Computed values

With r2SCAN+rVV10, we obtain for Bi2SnLa6Te3 in C2/m, #12 an energy above the ground-state hull of 9 meV per atom, a cohesive energy of the solid of 5.00 eV per atom, a density of states at the Fermi energy of 0.38 per eV per atom, a Sommerfeld parameter γ from the bare DOS at EF of 10.8 mJ/(mol K²), a crystal density of 6.92 g/cm³ and a formation energy with SOC of -1.542 eV per atom. With r2SCAN meta-GGA, we obtain for Zn2TiMg in P4/mmm, #123 an energy above the ground-state hull of 59 meV per atom, a cohesive energy of the solid of 2.49 eV per atom, a density of states at the Fermi energy of 0.47 per eV per atom, a Sommerfeld parameter γ from the bare DOS at EF of 4.40 mJ/(mol K²) and a crystal density of 5.28 g/cm³. With r2SCAN meta-GGA, we obtain for InCu2Y3 in P4/mmm, #123 an energy above the ground-state hull of 43 meV per atom, a cohesive energy of the solid of 4.11 eV per atom, a density of states at the Fermi energy of 0.63 per eV per atom, a Sommerfeld parameter γ from the bare DOS at EF of 9.00 mJ/(mol K²) and a crystal density of 6.20 g/cm³. Calculations on V10Si6N in P-31m, #162 with r2SCAN meta-GGA yield an energy above the ground-state hull of 0.0 meV per atom, a cohesive energy of the solid of 5.43 eV per atom, a density of states at the Fermi energy of 0.67 per eV per atom, a Sommerfeld parameter γ from the bare DOS at EF of 27.0 mJ/(mol K²) and a crystal density of 5.51 g/cm³. With r2SCAN meta-GGA, we obtain for Al5Ca in P6/mmm, #191 an energy above the ground-state hull of 41 meV per atom, a cohesive energy of the solid of 3.48 eV per atom, a density of states at the Fermi energy of 0.36 per eV per atom, a Sommerfeld parameter γ from the bare DOS at EF of 5.16 mJ/(mol K²) and a crystal density of 2.46 g/cm³. With r2SCAN meta-GGA, we obtain for UTh2Sr3N6 in C2/m, #12 an energy above the ground-state hull of 0.0 meV per atom, a cohesive energy of the solid of 5.79 eV per atom, a density of states at the Fermi energy of 0.28 per eV per atom, a Sommerfeld parameter γ from the bare DOS at EF of 7.9 mJ/(mol K²), a crystal density of 8.30 g/cm³ and a formation energy with SOC of -1.512 eV per atom. Calculations on Hf4Te5S in C2/m with r2SCAN+rVV10 yield an energy above the ground-state hull of 71 meV per atom, a cohesive energy of the solid of 5.27 eV per atom, a density of states at the Fermi energy of 0.28 per eV per atom, a Sommerfeld parameter γ from the bare DOS at EF of 6.6 mJ/(mol K²), a crystal density of 8.98 g/cm³ and a formation energy with SOC of -1.026 eV per atom. With r2SCAN meta-GGA, we obtain for Pd4ScLa2Sb3 in P-4m2, #115 an energy above the ground-state hull of 113 meV per atom, a cohesive energy of the solid of 4.62 eV per atom, a density of states at the Fermi energy of 0.45 per eV per atom, a Sommerfeld parameter γ from the bare DOS at EF of 10.5 mJ/(mol K²), a crystal density of 8.15 g/cm³ and a formation energy with SOC of -1.025 eV per atom. With r2SCAN meta-GGA, we obtain for Li2Pd3B in P4332 an energy above the ground-state hull of 0.0 meV per atom, a cohesive energy of the solid of 4.06 eV per atom, a density of states at the Fermi energy of 0.36 per eV per atom, a Sommerfeld parameter γ from the bare DOS at EF of 5.04 mJ/(mol K²) and a crystal density of 7.36 g/cm³. Experimentally, it has a Sommerfeld coefficient of 9.78 mJ/(mol K²) (polycrystal, specific heat). With r2SCAN meta-GGA, we obtain for Pt2YCe in Amm2, #38 an energy above the ground-state hull of 7 meV per atom, a cohesive energy of the solid of 6.14 eV per atom, a density of states at the Fermi energy of 0.92 per eV per atom, a Sommerfeld parameter γ from the bare DOS at EF of 8.72 mJ/(mol K²), a crystal density of 11.19 g/cm³ and a formation energy with SOC of -1.242 eV per atom. Calculations on Sn2Y5Si2 in Cmce, #64 with r2SCAN meta-GGA yield an energy above the ground-state hull of 33 meV per atom, a cohesive energy of the solid of 4.90 eV per atom, a density of states at the Fermi energy of 0.38 per eV per atom, a Sommerfeld parameter γ from the bare DOS at EF of 8.01 mJ/(mol K²), a crystal density of 5.22 g/cm³ and a formation energy with SOC of -0.855 eV per atom. With r2SCAN meta-GGA, we obtain for Nb2VMo8 in P1 an energy above the ground-state hull of 32 meV per atom, a cohesive energy of the solid of 5.76 eV per atom, a density of states at the Fermi energy of 0.50 per eV per atom, a Sommerfeld parameter γ from the bare DOS at EF of 13.0 mJ/(mol K²) and a crystal density of 9.60 g/cm³. With r2SCAN meta-GGA, we obtain for VCrRuGe in F-43m an energy above the ground-state hull of 59 meV per atom, a cohesive energy of the solid of 4.85 eV per atom, a density of states at the Fermi energy of 0.43 per eV per atom, a Sommerfeld parameter γ from the bare DOS at EF of 4.08 mJ/(mol K²) and a crystal density of 8.76 g/cm³. Calculations on Au5Ag4 in I4/mmm, #139 with r2SCAN meta-GGA yield an energy above the ground-state hull of 56 meV per atom, a cohesive energy of the solid of 3.20 eV per atom, a density of states at the Fermi energy of 0.28 per eV per atom, a Sommerfeld parameter γ from the bare DOS at EF of 6.03 mJ/(mol K²), a crystal density of 14.92 g/cm³ and a formation energy with SOC of -0.016 eV per atom. With r2SCAN meta-GGA, we obtain for Zn4Ag4Mg3 in I4/mmm, #139 an energy above the ground-state hull of 42 meV per atom, a cohesive energy of the solid of 2.15 eV per atom, a density of states at the Fermi energy of 0.24 per eV per atom, a Sommerfeld parameter γ from the bare DOS at EF of 6.3 mJ/(mol K²) and a crystal density of 6.99 g/cm³. Calculations on VPd3 in Pm-3m with r2SCAN meta-GGA yield an energy above the ground-state hull of 0.0 meV per atom, a cohesive energy of the solid of 4.52 eV per atom, a density of states at the Fermi energy of 0.94 per eV per atom, a Sommerfeld parameter γ from the bare DOS at EF of 8.92 mJ/(mol K²) and a crystal density of 10.53 g/cm³. With r2SCAN meta-GGA, we obtain for Ir2Ca2Si2C in C2/m, #12 an energy above the ground-state hull of 104 meV per atom, a cohesive energy of the solid of 5.77 eV per atom, a density of states at the Fermi energy of 0.50 per eV per atom, a Sommerfeld parameter γ from the bare DOS at EF of 8.26 mJ/(mol K²), a crystal density of 7.34 g/cm³ and a formation energy with SOC of -0.707 eV per atom. With r2SCAN meta-GGA, we obtain for Y3Mg3Rh2Zn in P-62m an energy above the ground-state hull of 30 meV per atom, a cohesive energy of the solid of 3.83 eV per atom, a density of states at the Fermi energy of 0.60 per eV per atom, a Sommerfeld parameter γ from the bare DOS at EF of 12.69 mJ/(mol K²) and a crystal density of 5.34 g/cm³. Calculations on AgCuAs2Se4 in Fmm2 with r2SCAN+rVV10 yield an energy above the ground-state hull of 105 meV per atom, a cohesive energy of the solid of 3.08 eV per atom, a density of states at the Fermi energy of 0.19 per eV per atom, a Sommerfeld parameter γ from the bare DOS at EF of 3.60 mJ/(mol K²) and a crystal density of 6.42 g/cm³. With r2SCAN meta-GGA, we obtain for Ir6Cr5V in Immm, #71 an energy above the ground-state hull of 2 meV per atom, a cohesive energy of the solid of 5.71 eV per atom, a density of states at the Fermi energy of 0.90 per eV per atom, a Sommerfeld parameter γ from the bare DOS at EF of 25.3 mJ/(mol K²), a crystal density of 14.86 g/cm³ and a formation energy with SOC of -0.307 eV per atom. With r2SCAN meta-GGA, we obtain for La3YGa4 in P4/mmm an energy above the ground-state hull of 75 meV per atom, a cohesive energy of the solid of 4.04 eV per atom, a density of states at the Fermi energy of 0.42 per eV per atom, a Sommerfeld parameter γ from the bare DOS at EF of 7.84 mJ/(mol K²) and a crystal density of 6.32 g/cm³. Calculations on Fe3NbTa2 in P4/mmm, #123 with r2SCAN meta-GGA yield an energy above the ground-state hull of 63 meV per atom, a cohesive energy of the solid of 6.07 eV per atom, a density of states at the Fermi energy of 0.67 per eV per atom, a Sommerfeld parameter γ from the bare DOS at EF of 9.54 mJ/(mol K²), a crystal density of 11.94 g/cm³ and a formation energy with SOC of -0.021 eV per atom. With r2SCAN meta-GGA, we obtain for Nb2MoCo in P4/mmm an energy above the ground-state hull of 29 meV per atom, a cohesive energy of the solid of 5.91 eV per atom, a density of states at the Fermi energy of 0.58 per eV per atom, a Sommerfeld parameter γ from the bare DOS at EF of 5.48 mJ/(mol K²) and a crystal density of 9.01 g/cm³. Calculations on HfZrMnSi2 in C2/m with r2SCAN meta-GGA yield an energy above the ground-state hull of 44 meV per atom, a cohesive energy of the solid of 5.71 eV per atom, a density of states at the Fermi energy of 0.44 per eV per atom, a Sommerfeld parameter γ from the bare DOS at EF of 5.25 mJ/(mol K²), a crystal density of 7.68 g/cm³ and a formation energy with SOC of -0.783 eV per atom.